Compound	Symmetry	Method	Remark	Result
hexagonal KSnAs	No. 186	HSE06+D3	-	cell volume V 177.7 Å³; number of formula units Z 2; volume per atom 29.61 Å³
orthorhombic InGa₃AlN₅	No. 44	DFT-PBEsol	-	unit cell volume 238.6 Å³; number of atoms in the cell 20
trigonal BeS (beryllium sulphide)	No. 164	DFT (LDA)	-	conventional cell volume 60.14 Å³; number of formula units Z 2; volume per atom 15.03 Å³
AcOI	P4/nmm	r²SCAN+rVV10	-	cell volume 167.0 Å³; number of formula units Z 2
ScTiV2P2	I4mm	OFR2	-	unit cell volume (12 atoms) 171.5 Å³
anti-NiAs-type niobium mononitride	-	DFT-PBE	-	unit cell volume (Z = 2) 42.87 Å³
orthorhombic ordered Ti₀.₅Hf₀.₅Si₂	No. 22	PET-OMAD-S (machine-learned potential)	-	unit cell volume (24 atoms) 357.2 Å³; volume per atom 14.88 Å³
hexagonal KZnAs	No. 194	hybrid DFT (HSE06)	-	conventional cell volume (Z = 2) 160.6 Å³
TiMoSi2	Pmn21	DFT-PBEsol	-	unit-cell volume (8 atoms) 113.7 Å³
monoclinic Ba₆Sb₂I₃Cl	No. 12	r²SCAN+rVV10	-	cell volume V 999.6 Å³; number of formula units Z 2
orthorhombic Ni₄In	No. 74	hybrid DFT (HSE06)	doubtful	unit cell volume 259.2 Å³; number of atoms in the cell 20
2H-molybdenum(IV) selenide	-	r²SCAN+rVV10	-	unit cell volume 123.9 Å³; number of formula units Z 2; volume per atom 20.65 Å³